Simulation summary

Formula; Symmetry; Method; Result
TiPtS2Se2; Pm; PBE+D3(BJ); "cell volume V 116.5 Å³; number of formula units Z 1"
Li2NbNi9Zn4Sb2; I4/mmm; r²SCAN; cell volume V (Z = 2) 478.1 Å³
ω-Ta; -; PW91; "cell volume V 55.64 Å³; number of atoms in the cell 3; volume per atom 18.55 Å³"
PdSn2; I4/mcm; HSE06; "cell volume V (12 atoms) 250.8 Å³; volume per atom 20.90 Å³"